First-principles data

We ran PET-OMat corrected by r2SCAN, by classical dynamics on CaPb2UO6 (space group P21/c) and found that its Ea for O diffusion (2% O-site vacancies, DFT-corrected MLIP-MD) is 0.55 eV.